First-principles data

compound  symmetry  theory  remark  total spin moment [μB/formula unit]
Pa2SnH4  I4/mcm  r2SCAN meta-GGA  -  2.58
Na3UO4  Cmmm  r2SCAN+U  -  0.00
Mn4WO5  I4/m  r2SCAN+U  -  0.00
Ba16BeV7F48  P-1  r2SCAN+U  the magnetic order is undecided  3.00